Formula & Space group & System & Method & Electronic heat capacity coefficient γ [mJ/(mol K²)] \\
\hline
LaNi2BiAs & P4/nmm & (100) surface, 4.4 Å film & PBEsol+DMFT & 8.180 \\
SrMo₂Ge₂C & P4/mmm, no. 123 & - & PBEsol+DMFT & 10.092 \\
Co₂IrNi₃Ga₂ & P-4m2, no. 115 & - & PBEsol+DMFT & 92.96 \\
Y₃Co₇Ru₂ & R-3m, no. 166 & - & PBEsol+DMFT & 106.93 \\